Computed values

HSE06 with spin–orbit coupling predicts that electron carriers in monoclinic Na₃B₃O₈H₄ (space group Cc, No. 9) has a Seebeck coefficient at 300 K (doping 1e+18 per cm³) of -417 μV/K, a Seebeck coefficient at 300 K (doping 1e+19 per cm³) of -225 μV/K and a Seebeck coefficient at 300 K (doping 1e+20 per cm³) of -75 μV/K. HSE06 with spin–orbit coupling predicts that electron carriers in trigonal AlZnAgF₆ (space group P3̄1c, No. 163) has a Seebeck coefficient at 300 K (doping 1e+18 per cm³) of -413 μV/K, a Seebeck coefficient at 300 K (doping 1e+19 per cm³) of -220 μV/K and a Seebeck coefficient at 300 K (doping 1e+20 per cm³) of -71 μV/K. HSE06 with spin–orbit coupling predicts that hole carriers in trigonal lead metaantimonate (PbSb₂O₆) (space group P3̄1m, No. 162) has a Seebeck coefficient at 300 K (doping 1e+18 per cm³) of 502 μV/K, a Seebeck coefficient at 300 K (doping 1e+19 per cm³) of 306 μV/K, a Seebeck coefficient at 300 K (doping 1e+20 per cm³) of 131 μV/K and a Seebeck coefficient at 300 K (doping 1e+21 per cm³) of 42 μV/K. r²SCAN with spin–orbit coupling gives electrons in AgC2O2 (space group P21/c) a Seebeck coefficient at 300 K (doping 1e+18 per cm³) of -426 μV/K, a Seebeck coefficient at 300 K (doping 1e+19 per cm³) of -234 μV/K and a Seebeck coefficient at 300 K (doping 1e+20 per cm³) of -80 μV/K.